Simulation summary

Compound, Space group, Theory, Result
AuCrS2, R3m, r²SCAN + spin-orbit coupling, magneto-crystalline anisotropy energy density K_MCA -0.71 MJ/m³; E_MCA -0.32 meV per magnetic atom
La2Mn2C3, C2/m, r²SCAN + spin-orbit coupling, magneto-crystalline anisotropy energy density K_MCA 0.55 MJ/m³; E_MCA 0.17 meV per magnetic atom
ZrCoIrGa, F-43m, r²SCAN + spin-orbit coupling, magneto-crystalline anisotropy energy density K_MCA -2.58 MJ/m³; E_MCA -0.97 meV per magnetic atom
RbMgCrCl6, P312, r²SCAN + spin-orbit coupling, magneto-crystalline anisotropy energy density K_MCA -0.0074 MJ/m³; E_MCA -0.012 meV per magnetic atom; spin-only magnetisation 0.14 T